Simulation summary

TiMn in Pm-3m, No. 221 | r2SCAN meta-GGA | cell volume (2 atoms) 27.78 Å³
Cd3SeTe2 in I4/mmm, No. 139 | GGA-PBEsol | cell volume (12 atoms) 307.8 Å³
FeZn2 in I4_1/amd, No. 141 | MACE-MPA-0 (machine-learned potential) | cell volume (24 atoms) 318.7 Å³
ScNiZn in Pnma | GGA-PBE | cell volume (Z = 4) 188.4 Å³ | volume per atom 15.70 Å³
Sc2AsPSe8 in C2, No. 5 | vdW-DF3-opt2 | cell volume 600.3 Å³ | number of atoms in the cell 24
InScO3 in C2/m, No. 12 | PET-OMat-S (machine-learned potential) | cell volume 261.1 Å³ | number of formula units Z 4 | volume per atom 13.06 Å³
Mg4Au3In in P4/mmm, No. 123 | r2SCAN meta-GGA | cell volume (Z = 1) 147.7 Å³
Pd8Al in I4/mmm | GGA-PBEsol | cell volume 259.0 Å³ | number of atoms in the cell 18